First-principles data

AgAu (Pbcm), 2 + 2 superlattice | EAM (force field) | shear modulus (VRH average) 32.22 GPa | VRH Young's modulus 89.06 GPa | ν (Hill average) 0.382 | isotropic aggregate V_P 3.358 km s⁻¹ | S-wave velocity of the polycrystalline material 1.468 km s⁻¹ | Debye temperature Θ_D from the average sound velocity 192.2 K
CrTaO4 (P2/c) | r²SCAN+U | elastic stiffness constant C44 102 GPa | elastic stiffness constant C55 124 GPa | elastic stiffness constant C66 113 GPa | elastic stiffness constant C15 -14.4 GPa | elastic stiffness constant C25 -17.3 GPa | elastic stiffness constant C35 -49.0 GPa
PtAu₈Ag₆ (R-3), neutral antisite Pt on the Au sublattice (next to 5 Ag, 7 Au and 1 Pt), 30 atoms per supercell | DFT-LDA | density of electronic states g(E) within roughly 0.4 eV on either side of the Fermi level 0.295 states/eV per atom
Cu₂MoTe₄ (I-42m) | r²SCAN+SOC (remark: The undoped crystal's own electrons and holes change the coefficient by 10 μV/K or more up to 10¹⁹ per cm³ at 600 K and up to 10²⁰ at 900 K, and the second set's often at heavier doping and lower temperature too. Those values hang on the gap, and on giving electrons and holes the same relaxation time. r2SCAN usually makes a gap too narrow. HSE06 gives these bands a gap of 0.71 eV) | intrinsic a-axis thermopower at room temperature 314 μV K⁻¹ | intrinsic a-axis thermopower at 600 K 198 μV K⁻¹ | intrinsic a-axis thermopower at 900 K 171 μV K⁻¹ | intrinsic Seebeck coefficient along the c axis at room temperature 216 μV K⁻¹ | intrinsic Seebeck coefficient along the c axis at 600 K 40 μV K⁻¹ | intrinsic Seebeck coefficient along the c axis at 900 K -33 μV K⁻¹
Ni8AgSn3 (P-6m2) | PET-OMat-S (machine-learned potential) | ΔH_f -0.04 eV/atom
In(110) deposited on HfO₂(010) [Pbca], lattice match 2 | r²SCAN+rVV10 (remark: this method failed a lab check: work of separation) | work of separation 0.758 J m⁻²
CaMg4Au2 (P42/mnm), (001) surface, 11.1 Å film | DFT (PBEsol) | γ_surf 0.94 J m⁻²
UO2(OH)2 (Cmce), at 300 K | r²SCAN+rVV10 | 100 × F_cubic/F_harmonic at classical thermal displacements 17 | Γ_4ph as a percentage of Γ_total for heat-carrying phonons 8